Simulation summary

When monoclinic MnFe4Co6Si (space group C2/m) is calculated with DFT-r2SCAN, the volume of the unit cell (Z = 2) is 272.2 Å³.